Calculated properties

SrRb2F2I2 (No. 139); PBEsol; cell volume V 435.5 Å³; number of formula units Z 2; volume per atom 31.10 Å³
Nb3InO9 (No. 4); r2SCAN; unit cell volume (26 atoms) 315.6 Å³
K2Pt (Fm-3m); r2SCAN (remark: doubtful: two programs disagree under PBEsol); unit cell volume 431.9 Å³; number of atoms in the cell 12
Ga8In4Zn2Li6Se12S5 (No. 164); r2SCAN+rVV10; cell volume (Z = 1) 844.0 Å³
Y2NBi (No. 129); r2SCAN+SOC; conventional cell volume (8 atoms) 187.0 Å³
FeCu3Sb4Te4 (Pm); SOGGA (remark: not the ground state); volume of the unit cell (12 atoms) 326.2 Å³
Al2CuIr (No. 67); PET-OMAD-S (machine-learned potential); unit cell volume 211.6 Å³; number of atoms in the cell 16
N2O4Cl2F4 (No. 1); PBE+D3; conventional cell volume (Z = 1) 214.0 Å³
C15 Zn2Hf (No. 227); r2SCAN0; volume of the conventional unit cell 391.9 Å³; number of atoms in the cell 24
Ti2HfPb3O9 (No. 99); PBEsol; unit-cell volume 194.2 Å³; number of atoms in the cell 15
Ag3AlTi4 (No. 139); r2SCAN; unit-cell volume (16 atoms) 265.9 Å³; volume per atom 16.62 Å³
Al6AuTb2Si4 (No. 166); r2SCAN; cell volume (hexagonal axes, Z = 3) 766.0 Å³
Ni3CoSi4 (No. 6); MACE-MPA-0 (machine-learned potential); cell volume V 95.55 Å³; number of formula units Z 1
NbTl2OF5 (No. 107); HSE06+D3; unit-cell volume 376.0 Å³; number of formula units Z 2; volume per atom 20.89 Å³
ZrLa3O (No. 221); PBEsol; cell volume 125.2 Å³; number of formula units Z 1
V2Nb3Ge (No. 5); r2SCAN; unit-cell volume 1903 Å³; number of atoms in the cell 120; volume per atom 15.86 Å³